DFT results

| Formula | Space group | Functional | Result |
|---|---|---|---|
| cubic Ca3Be3W2O12 (calcium beryllium tungsten oxide) | Ia-3d | r2SCAN | ε∞ 4.19; lowest optical phonon frequency at Γ 90 cm^-1; wavenumber of the highest vibrational mode at the Brillouin zone center with TO–LO splitting 893 cm^-1 |
| monoclinic Ba6B14O27 | C2 | r2SCAN | ε∞ 2.63; lowest optical phonon frequency at Γ 13 cm^-1; wavenumber of the highest vibrational mode at the Brillouin zone center with TO–LO splitting 1567 cm^-1 |
| trigonal KNa2LiS2O8 | P-3 | r2SCAN | ε∞ 2.34; minimum optical vibrational frequency 87 cm^-1; wavenumber of the highest vibrational mode at the Brillouin zone center with TO–LO splitting 1253 cm^-1; 1/ε∞ − 1/ε_0 0.299 |
| tetragonal NH4Na2I3 | I-42m | r2SCAN | ε∞ 3.06 |
| tetragonal YScV2O8 (yttrium scandium vanadium oxide) | I-4m2 | r2SCAN | ε∞ 4.31; minimum optical vibrational frequency 90 cm^-1; wavenumber of the highest vibrational mode at the Brillouin zone center with TO–LO splitting 977 cm^-1; 1/ε∞ − 1/ε_0 0.170 |
| PbSn2Br6 | C2/m | r2SCAN | ε∞ 5.42 |
| PbSnCl4 | P2/m | r2SCAN | ε∞ 4.06 |
| rhombohedral ZrVO7P | R-3 | r2SCAN | ε∞ 3.41; minimum optical vibrational frequency 14 cm^-1; wavenumber of the highest vibrational mode at the Brillouin zone center with TO–LO splitting 1220 cm^-1; maximum principal-axis Born charge Z* for Zr 7.67 e; maximum principal refractive index n_max 1.85 |